DFT-r2SCAN gives tetragonal Ni4ZnAl5 [P4/mmm] a width of hyperbolic range of 0.00 eV and a mean interband ε2 from 800 to 2500 nm of 29. DFT-r2SCAN predicts that orthorhombic Y2Zn5Ge [Cmcm] has a width of hyperbolic range of 0.00 eV and a mean interband ε2 from 800 to 2500 nm of 36. DFT-r2SCAN predicts that trigonal HfPd3Al2 [P-3m1] has a width of hyperbolic range of 0.00 eV and a mean interband ε2 from 800 to 2500 nm of 32. DFT-r2SCAN predicts that tetragonal YPtIn6 [P4/mmm] has a width of hyperbolic range of 0.00 eV and a mean interband ε2 from 800 to 2500 nm of 50. DFT-r2SCAN predicts that orthorhombic LaSn2 [Cmmm] has a width of hyperbolic range of 0.00 eV and a mean interband ε2 from 800 to 2500 nm of 38. DFT-r2SCAN predicts that orthorhombic RhPd2 [Immm] has a width of hyperbolic range of 0.00 eV and a mean interband ε2 from 800 to 2500 nm of 65. DFT-r2SCAN predicts that orthorhombic Ta5Nb [Cmmm] has a width of hyperbolic range of 0.00 eV and a mean interband ε2 from 800 to 2500 nm of 7.3. DFT-r2SCAN gives tetragonal CaYB12 [P4/mmm] a width of hyperbolic range of 0.07 eV and a mean interband ε2 from 800 to 2500 nm of 5.6. DFT-r2SCAN predicts that YZrRh2 [P4/mmm] has a width of hyperbolic range of 0.00 eV and a mean interband ε2 from 800 to 2500 nm of 26. DFT-r2SCAN predicts that orthorhombic BaRhIn3 [Cmmm] has a width of hyperbolic range of 0.00 eV and a mean interband ε2 from 800 to 2500 nm of 34. DFT-r2SCAN gives Y4Cu3Ag [Pmmm] a width of hyperbolic range of 0.00 eV and a mean interband ε2 from 800 to 2500 nm of 29. DFT-r2SCAN gives orthorhombic LaYIrGa [Amm2] a width of hyperbolic range of 0.00 eV and a mean interband ε2 from 800 to 2500 nm of 32.